With EAM (force field), we obtain for TaMo5W3 (Imm2) a unit cell volume of 288.0 Å³, a number of formula units Z of 2 and a volume per atom of 16.00 Å³.
Calculations on cubic RhGd (Pm-3m) with optB88-vdW yield a conventional cell volume (2 atoms) of 41.14 Å³ and a volume per atom of 20.57 Å³.
Calculations on tetragonal calcium nickel nitride (CaNiN) (P42/mmc) with DFT-PBEsol yield a volume of the conventional unit cell (Z = 2) of 85.93 Å³.
With SevenNet-l3i5 (machine-learned potential), we obtain for tetragonal Nb9Mo (P4/mmm) a cell volume V of 180.7 Å³, a number of atoms in the cell of 10 and a volume per atom of 18.07 Å³.